Simulation summary

compound & space group & functional & result \\
\hline
platinum titanium sulfide PtTiS4 & No. 10 & r²SCAN+rVV10 & hole density-of-states effective mass 1.4 m0; effective density of states at the valence band edge at 300 K 4.1e+19 cm^-3; splitting of the top two valence bands 0.09 eV \\
Bi3IrS6 & P21/m & r²SCAN+rVV10 & hole density-of-states effective mass 2.4 m0; effective density of states at the valence band edge at 300 K 9.3e+19 cm^-3; splitting of the top two valence bands 0.18 eV \\
InSbS4 & No. 10 & r²SCAN+rVV10 & hole density-of-states effective mass 1.5 m0; effective density of states at the valence band edge at 300 K 4.4e+19 cm^-3; splitting of the top two valence bands 0.22 eV \\
thallium scandium tin sulfide TlScSnS3 & No. 63 & r²SCAN+rVV10 & hole density-of-states effective mass 2.3 m0; effective density of states at the valence band edge at 300 K 8.8e+19 cm^-3; splitting of the top two valence bands 0.20 eV \\
lanthanum bromide LaBr3 & No. 63 & r²SCAN+rVV10 & hole density-of-states effective mass 1.2 m0; effective density of states at the valence band edge at 300 K 3.2e+19 cm^-3; splitting of the top two valence bands 0.16 eV \\
C10H11NO8Zn & No. 4 & r²SCAN+rVV10 & hole density-of-states effective mass 8.1 m0; effective density of states at the valence band edge at 300 K 5.8e+20 cm^-3; splitting of the top two valence bands 0.00 eV \\
indium telluride In2Te5 & No. 12 & r²SCAN+rVV10 & hole density-of-states effective mass 1.3 m0; effective density of states at the valence band edge at 300 K 3.5e+19 cm^-3; splitting of the top two valence bands 0.21 eV \\
nickel manganese chloride NiMnCl4 & No. 10 & r²SCAN+U+rVV10 & hole density-of-states effective mass 4.8 m0; effective density of states at the valence band edge at 300 K 2.6e+20 cm^-3; ΔE to next VB (same spin) 0.00 eV \\
C4H5AgN4O3 & No. 4 & r²SCAN+rVV10 & hole density-of-states effective mass 3.7 m0; effective density of states at the valence band edge at 300 K 1.8e+20 cm^-3; splitting of the top two valence bands 0.00 eV \\